Calculated properties

Formula	Symmetry	System	Functional	Remark	κph [W/(m·K)]	κ_lat without phonon-isotope scattering [W/(m·K)]	Phonon thermal conductivity for a grain size of 100 nm [W/(m·K)]	Thermal diffusivity α (lattice only) [mm²/s]	Isochoric volumetric heat capacity [MJ/(m³ K)]	Heat-capacity-weighted anharmonic phonon linewidth as a percentage of frequency
ordered Ga0.5Al0.5Sb	I-42d	at 600 K	r2SCAN+rVV10	-	17	18	5.1	12	1.41	1.2
BaLaMnNbO6	P1	at 300 K	r2SCAN+U	-	2.7	2.7	1.9	1.1	2.50	4.6
Fe1 Se2 V1	P-4m2	at 600 K	r2SCAN+rVV10	metallic, and in good metals electrons carry most of the heat; the lattice part leaves out scattering by electrons, so may be too high	4.6	4.6	3.3	2.3	1.96	2.6
monoclinic dibarium magnesium disilicate	-	at 600 K	DFT-r2SCAN	-	2.1	2.1	1.8	0.84	2.48	4.8